Computed values

tetragonal Au2Cu4Pd (P-4m2, No. 115) was studied in PET-MAD-S 1.6 (machine-learned potential), where its cell volume (Z = 1) equals 103.2 Å³ and its volume per atom equals 14.74 Å³.

NiSO4·H2O (C2/c) was studied in DFT-PBE, where its cell volume V (Z = 4) equals 357.5 Å³.

K3Cu2Br7 (I4/mmm) was studied in r2SCAN+U+rVV10, where its cell volume equals 670.3 Å³ and its number of formula units Z equals 2.

Within LDA+SOC, zinc-blende CdSe (F-43m) is found to have a unit cell volume (8 atoms) of 219.0 Å³.

Within PET-OMat-S (machine-learned potential), MgCd4O5 (I-4m2) is found to have a unit cell volume of 320.0 Å³ and a number of formula units Z of 2.

tetragonal CaPd4Sb2 (P42/mnm, No. 136) was studied in DFT-r2SCAN, where its unit-cell volume (Z = 2) equals 273.4 Å³.

Within PET-OMat-S (machine-learned potential), rhombohedral GaLa2Y2Zn3 (R3m, No. 160) is found to have a cell volume (hexagonal axes) of 598.8 Å³ and a number of formula units Z of 3.

tetragonal MnRu4Zr3 (P4/mmm, No. 123) was studied in DFT-r2SCAN, where its cell volume equals 131.9 Å³, its number of atoms in the cell equals 8 and its volume per atom equals 16.49 Å³.

tetragonal AuNi2Ta (I4/mmm, No. 139) was studied in DFT-r2SCAN, where its cell volume V (Z = 2) equals 109.7 Å³ and its volume per atom equals 13.72 Å³.

Within MACE-MPA-0 (machine-learned potential), cubic O6S2Zr (Pa-3, No. 205) is found to have a unit-cell volume of 622.9 Å³ and a number of atoms in the cell of 36.

Within DFT-PBE, orthorhombic GeO4Sn (Cmmm, No. 65) is found to have a unit cell volume of 133.9 Å³ and a number of formula units Z of 2.

orthorhombic AlBa2GaMg2 (Imma, No. 74) was studied in PET-OMAD-S (machine-learned potential), where its conventional cell volume (24 atoms) equals 728.4 Å³.